formula & system & theory & remark & result \\
\hline
glassy Al40O60 & Br on the O site (BrO), average over defect sites, Fermi energy at E_v, elemental references crystalline Br2 and isolated O2 molecules & DFT-r2SCAN & the same calculation in HSE06 failed its lab check; a learned potential made the glass & formation energy (charge +1) 3.43 eV; formation energy (charge 0) 7.61 eV; formation energy (charge -1) 11.38 eV \\
a-InGaZnO (atomic ratio In:Ga:Zn:O = 14.3:14.3:14.3:57.1) & carbon interstitial, mean of the sampled sites, Fermi energy at the valence band edge, relative to graphitic carbon & DFT-r2SCAN & the same calculation in HSE06 failed its lab check; a learned potential made the glass; only 2 of 6 sites gave a value & formation energy (charge +3) -1.95 eV; formation energy (charge +1) 1.31 eV \\
glassy Zr33.33O66.67 & Pd on the Zr site (PdZr), averaged over sites, E_F = E_VBM, chemical potentials from fcc Pd and ω-phase Zr & DFT-r2SCAN & the same calculation in HSE06 failed its lab check; a learned potential made the glass & formation energy (charge +1) 10.39 eV; formation energy (charge 0) 10.71 eV; formation energy (charge -1) 11.96 eV; formation energy (charge -2) 13.48 eV; formation energy (charge -3) 16.46 eV; formation energy (charge -4) 19.29 eV \\